First-principles data

At the LDA level, SnZnSe2 (R3m) shows a unit cell volume (hexagonal axes, Z = 3) of 303.1 Å³.
At the HSE06 level, NaTa(BO3)2 (R-3) shows a volume of the unit cell (hexagonal axes, 30 atoms) of 335.4 Å³.
According to r2SCAN, Ra2CaO3 (P-3m1) has a unit cell volume of 119.9 Å³ and a number of formula units Z of 1.
At the HSE06 level, Nb2TiAu2 (I4/mmm) shows a cell volume V (Z = 2) of 172.7 Å³.
At the r2SCAN level, Ir5In7 (I4mm) shows a unit cell volume of 479.8 Å³ and a number of atoms in the cell of 24.
At the r2SCAN+U level, Ca2ScWO6 (P21/c) shows a cell volume V of 242.0 Å³ and a number of atoms in the cell of 20.
At the CHGNet 0.3.0 (machine-learned potential) level, B2 HfRu (Pm-3m) shows a volume of the unit cell of 34.23 Å³ and a number of formula units Z of 1.
According to r2SCANh, A15 Nb3Pb has a cell volume of 152.2 Å³ and a number of atoms in the cell of 8.